Computed values

PET-MAD-S 1.6 (machine-learned potential) predicts that RaMg2S3 [Immm] has a cell volume of 289.3 Å³ and a number of formula units Z of 2.
LAK gives 2H-Si a unit-cell volume of 81.52 Å³ and a number of atoms in the cell of 4.
GGA-PBE predicts that Al1 N1 has a unit cell volume (Z = 2) of 42.52 Å³.
r2SCAN+rVV10 gives KAl3(SO4)2(OH)6 [R-3m] a unit cell volume (hexagonal axes, 78 atoms) of 715.3 Å³ and a volume per atom of 9.170 Å³.
r²SCAN predicts that Bi1 Nb1 Ni4 [No. 129] has a cell volume of 185.4 Å³, a number of formula units Z of 2 and a volume per atom of 15.45 Å³.
r²SCAN predicts that K1 Nb1 O8 P2 [No. 15] has a cell volume of 684.0 Å³ and a number of atoms in the cell of 48.
GGA-PBE gives LiNbO3-type LiTaO3 a unit cell volume (hexagonal axes, 30 atoms) of 325.3 Å³ and a volume per atom of 10.84 Å³.
PET-MAD-S 1.6 (machine-learned potential) predicts that Au1 Bi1 Te4 [No. 10] has a unit cell volume (Z = 1) of 196.6 Å³.
r²SCAN predicts that La2 Mg1 O6 Sn1 [No. 148] has a volume of the conventional unit cell (hexagonal axes, 30 atoms) of 386.8 Å³.
PET-MAD-S 1.6 (machine-learned potential) gives Al2 N1 P1 [No. 156] a unit cell volume (Z = 1) of 59.59 Å³.
GGA-PBEsol gives La1 Rh2 Si2 [No. 69] a cell volume of 342.6 Å³ and a number of formula units Z of 4.
B1WC predicts that As4 Au2 Ba3 Cd2 [No. 164] has a conventional cell volume (Z = 1) of 292.0 Å³ and a volume per atom of 26.54 Å³.
r2SCAN+rVV10 predicts that TlGaTe2 [C2/c] has a unit-cell volume of 2119 Å³ and a number of formula units Z of 16.
RPBE gives Hg1 Mg1 Se2 [No. 156] a unit cell volume (4 atoms) of 119.7 Å³ and a volume per atom of 29.92 Å³.
r²SCAN gives La2 O6 Sn1 Sr1 [No. 146] a unit cell volume (hexagonal axes) of 471.8 Å³ and a number of atoms in the cell of 30.
GGA-PBEsol predicts that delta-AuSn has a conventional cell volume (4 atoms) of 90.18 Å³.
HSE gives Ca5As4P4 [C2/m] a cell volume V (26 atoms) of 623.3 Å³.
HSE predicts that Li4SiO4 [P42/nmc] has a cell volume (Z = 2) of 183.4 Å³.
LDA predicts that MgSn2O3 [P3m1] (remark: doubtful: it relaxed to a cell whose proportions differ from the given one's by over 8%) has a cell volume V (Z = 2) of 194.4 Å³ and a volume per atom of 16.20 Å³.
GGA-PBE predicts that cubic PbTiO3 [Pm-3m] has a unit-cell volume of 62.51 Å³, a number of atoms in the cell of 5 and a volume per atom of 12.50 Å³.
r²SCAN gives Na4 O5 S1 [No. 79] a volume of the conventional unit cell (20 atoms) of 231.0 Å³.
SevenNet-l3i5 (machine-learned potential) predicts that As1 P1 Si1 Zn1 [No. 160] has a unit-cell volume (hexagonal axes) of 251.0 Å³ and a number of formula units Z of 3.
GGA-PBEsol gives Cd3 S1 Te3 Zn1 [No. 160] a unit-cell volume (hexagonal axes) of 721.7 Å³ and a number of formula units Z of 3.
r2SCAN+D3(BJ) gives Bi1 F1 S1 [No. 62] a unit cell volume (12 atoms) of 223.7 Å³ and a volume per atom of 18.64 Å³.
HSE gives Be1 Te1 [No. 216] a unit cell volume of 178.9 Å³ and a number of atoms in the cell of 8.
GGA-PBEsol gives Al1 Ga1 In4 P4 Sb2 [No. 8] (remark: doubtful: it relaxed to a cell whose proportions differ from the given one's by over 8%) a volume of the conventional unit cell (24 atoms) of 631.4 Å³.
r2SCAN+U gives YNiF6 [P-1] a unit cell volume of 108.1 Å³ and a number of atoms in the cell of 8.
PET-MAD-S 1.6 (machine-learned potential) predicts that Cu2HgTiS4 [I-42m] has a unit cell volume (Z = 2) of 322.9 Å³.
GGA-PBE predicts that Hf1 O8 Ti1 Zr2 [No. 35] has a volume of the conventional unit cell of 296.7 Å³ and a number of atoms in the cell of 24.
LDA predicts that InGa2Sb2Bi [P3m1] has a cell volume of 184.1 Å³, a number of formula units Z of 1 and a volume per atom of 30.68 Å³.
HSE06+D3(BJ) predicts that Sb1 Se3 Si1 [No. 148] has a unit cell volume (hexagonal axes, Z = 6) of 741.1 Å³.
r²SCAN predicts that In3 P1 S1 Te1 [No. 156] has a unit cell volume of 144.2 Å³ and a number of formula units Z of 1.